Calculated properties

Calculations on fcc In with PET-OMAD-S (machine-learned potential) yield a volume of the unit cell (4 atoms) of 102.4 Å³ and a volume per atom of 25.59 Å³. Calculations on MgHgS2 in P63mc with PET-OMAD-S (machine-learned potential) yield a volume of the unit cell of 190.9 Å³, a number of formula units Z of 2 and a volume per atom of 23.86 Å³. With PBEsol, we obtain for GeHfO3 in R3m a unit cell volume (hexagonal axes) of 209.2 Å³, a number of atoms in the cell of 15 and a volume per atom of 13.95 Å³. Calculations on B1 CsF with LDA yield a unit cell volume of 196.2 Å³, a number of atoms in the cell of 8 and a volume per atom of 24.53 Å³. Calculations on Pb2Ag in P6/mmm with PBE yield a unit cell volume of 83.68 Å³ and a number of formula units Z of 1. Calculations on Sc2As in P4/nmm with BEEF-vdW yield a conventional cell volume (Z = 2) of 120.2 Å³. Calculations on Co2CsF7 in Pmma with r2SCAN+U yield a cell volume V (20 atoms) of 300.2 Å³ and a volume per atom of 15.01 Å³. Calculations on K4Na2AsBi in P-6m2 with LDA yield a volume of the conventional unit cell of 263.8 Å³ and a number of atoms in the cell of 8.